DFT results

| Compound | Space group | Functional | Arithmetic mean of the Voigt and Reuss shear moduli [GPa] | Hill-averaged Young's modulus [GPa] | Poisson's ratio from the Hill-averaged bulk and shear moduli | Longitudinal wave velocity of the polycrystalline aggregate [km/s] | Shear sound speed (polycrystalline) [km/s] | Elastic-constant Debye temperature TD [K] |
|---|---|---|---|---|---|---|---|---|
| monoclinic CaZn3O4 | C2/m, no. 12 | rigid-ion Morse (force field) | 67.38 | 171.7 | 0.274 | 5.994 | 3.343 | 508.7 |